Compound & Space group & Case & Theory & Maximum dynamically screened moment of a d shell in the paramagnetic state [Bohr magnetons] & Highest instantaneous on-site magnetic moment of the d electrons [Bohr magnetons] & Mass enhancement m*/m \\
\hline
NiAs-type NbS & P6$_{3}$/mmc & started as NiAs type & PBEsol+DMFT & 0.139 & 1.692 & 1.123 \\